Computed values

Calculations on RhSn₄ (#68) with r2SCAN yield a 4d orbital population per Rh atom (occupied states) of 8.5, a DOS-weighted average of E − EF over occupied Rh 4d states of -2.74 eV, a 5s orbital population per Sn atom (occupied states) of 1.5, a DOS-weighted average of E − EF over occupied Sn 5s states of -7.03 eV, a 5p orbital population per Sn atom (occupied states) of 2.4 and a DOS-weighted average of E − EF over occupied Sn 5p states of -3.34 eV.

Calculations on La₃Co₂Sn₇ (#65) with r2SCAN yield a 5s orbital population per Sn atom (occupied states) of 1.4, a DOS-weighted average of E − EF over occupied Sn 5s states of -7.39 eV, a 5p orbital population per Sn atom (occupied states) of 2.6 and a DOS-weighted average of E − EF over occupied Sn 5p states of -2.70 eV.

Calculations on Ca4RhIr (C2/c) with r2SCAN yield a 4d orbital population per Rh atom (occupied states) of 9.0, a DOS-weighted average of E − EF over occupied Rh 4d states of -1.67 eV, a 5d orbital population per Ir atom (occupied states) of 8.9 and a DOS-weighted average of E − EF over occupied Ir 5d states of -1.64 eV.

Calculations on MnPd₂Ag (#139) with r2SCAN yield a 3d orbital population per Mn atom (occupied states) of 5.4, a DOS-weighted average of E − EF over occupied Mn 3d states of -3.14 eV, a 4d orbital population per Pd atom (occupied states) of 9.5, a DOS-weighted average of E − EF over occupied Pd 4d states of -2.50 eV, a 4d orbital population per Ag atom (occupied states) of 9.8 and a DOS-weighted average of E − EF over occupied Ag 4d states of -4.65 eV.

With r2SCAN, we obtain for NaNdGa4S8 (Fddd) a 5d orbital population per Nd atom (occupied states) of 1.6, a 4s orbital population per Ga atom (occupied states) of 0.9, an occupied Ga 4s band center relative to the valence band maximum of -7.09 eV, a 4p orbital population per Ga atom (occupied states) of 1.7, a 3p orbital population per S atom (occupied states) of 4.7 and an occupied S 3p band center relative to the valence band maximum of -1.97 eV.

Calculations on Ca₂Pd₃Bi (#166) with r2SCAN yield a 4d orbital population per Pd atom (occupied states) of 9.5, a DOS-weighted average of E − EF over occupied Pd 4d states of -2.96 eV, a 6s orbital population per Bi atom (occupied states) of 1.7, a DOS-weighted average of E − EF over occupied Bi 6s states of -11.71 eV, a 6p orbital population per Bi atom (occupied states) of 3.8 and a DOS-weighted average of E − EF over occupied Bi 6p states of -3.74 eV.

Calculations on V5Mn4Pd (P4/mmm) with r2SCAN yield a 3d orbital population per V atom (occupied states) of 3.9, a DOS-weighted average of E − EF over occupied V 3d states of -1.94 eV, a 3d orbital population per Mn atom (occupied states) of 5.8, a DOS-weighted average of E − EF over occupied Mn 3d states of -2.53 eV, a 4d orbital population per Pd atom (occupied states) of 9.3 and a DOS-weighted average of E − EF over occupied Pd 4d states of -3.87 eV.

Calculations on LaYPS (#160) with r2SCAN yield a 5d orbital population per La atom (occupied states) of 2.1, a 4f orbital population per La atom (occupied states) of 0.2, a DOS-weighted average of E − EF over occupied La 4f states of -2.56 eV, a 4d orbital population per Y atom (occupied states) of 1.9, a 3p orbital population per P atom (occupied states) of 3.9 and a DOS-weighted average of E − EF over occupied P 3p states of -2.93 eV.